Calculated properties

According to PBE+D3(BJ), rock-salt SrS [Fm-3m] has a conventional cell volume (Z = 4) of 217.9 Å³.

According to SevenNet-0 (machine-learned potential), YSi2 (yttrium disilicide) [I4/mmm, #139] (remark: doubtful: it relaxed to a cell whose proportions differ from the given one's by over 8%) has a unit cell volume of 115.8 Å³ and a number of atoms in the cell of 6.

According to r2SCAN+U, NaCu2O3 [Cmmm, #65] has a unit-cell volume (Z = 2) of 141.7 Å³.

According to rVV10, TaGaOCl4 [C2, #5] has a unit cell volume (14 atoms) of 323.5 Å³.

According to SevenNet-0 (machine-learned potential), BaPbOsO6 [C2, #5] has a unit-cell volume (Z = 2) of 312.0 Å³ and a volume per atom of 17.34 Å³.

At the GFN1-xTB (tight binding) level, WS2 (tungsten disulfide) [P63/mmc, #194] shows a unit cell volume of 102.5 Å³, a number of atoms in the cell of 6 and a volume per atom of 17.08 Å³.

According to GGA-PBEsol, HfTa2W2Cr [C2/m] has a unit cell volume (Z = 2) of 201.5 Å³.

At the r2SCAN meta-GGA level, Na3BO3 (sodium orthoborate) [P-62m, #189] shows a conventional cell volume of 77.77 Å³, a number of atoms in the cell of 7 and a volume per atom of 11.11 Å³.

At the HSE06 hybrid DFT level, Cs2UO4 (cesium uranate) [I4/mmm, #139] shows a unit cell volume (14 atoms) of 293.3 Å³ and a volume per atom of 20.95 Å³.

According to SevenNet-l3i5 (machine-learned potential), Ca3AlN [Pm-3m, #221] has a unit cell volume (Z = 1) of 118.0 Å³.

According to DFT-LDA, Pb3Si [P-4m2, #115] has a cell volume V (4 atoms) of 138.7 Å³ and a volume per atom of 34.69 Å³.

According to r2SCAN+SOC, La2CdCu [P4/mmm, #123] has a unit-cell volume (4 atoms) of 108.3 Å³ and a volume per atom of 27.08 Å³.